[r2SCAN meta-GGA] BiZn2ScO6 [R3] (remark: signs depend on the cell's orientation): piezoelectric strain coefficient (d11) = -0.9 pC/N, piezoelectric strain coefficient (d14) = -1.9 pC/N, piezoelectric strain coefficient (d15) = 7.9 pC/N, piezoelectric strain coefficient (d22) = -0.5 pC/N, piezoelectric strain coefficient (d31) = 2.6 pC/N, piezoelectric strain coefficient (d33) = 1.4 pC/N
[r2SCAN+rVV10 and r2SCAN] GeSbF5 [P1] (remark: signs depend on the cell's orientation): piezoelectric strain coefficient (d31) = 8.8 pC/N, piezoelectric strain coefficient (d32) = -8.7 pC/N, piezoelectric strain coefficient (d33) = -30.7 pC/N, piezoelectric strain coefficient (d34) = 17.1 pC/N, piezoelectric strain coefficient (d35) = 2.6 pC/N, piezoelectric strain coefficient (d36) = -0.1 pC/N
[r2SCAN+U and HSE06] NiCoV4O12 [P1] (remark: signs depend on the cell's orientation): piezoelectric strain coefficient (d21) = -0.3 pC/N, piezoelectric strain coefficient (d22) = 0.0 pC/N, piezoelectric strain coefficient (d23) = -0.2 pC/N, piezoelectric strain coefficient (d24) = 0.0 pC/N, piezoelectric strain coefficient (d25) = -1.5 pC/N, piezoelectric strain coefficient (d26) = -0.2 pC/N
[r2SCAN+rVV10 and r2SCAN] rhombohedral CdGaSbS [R3m] (remark: signs depend on the cell's orientation): piezoelectric strain coefficient (d15) = 0.7 pC/N, piezoelectric strain coefficient (d22) = -0.1 pC/N, piezoelectric strain coefficient (d31) = -0.1 pC/N, piezoelectric strain coefficient (d33) = -2.0 pC/N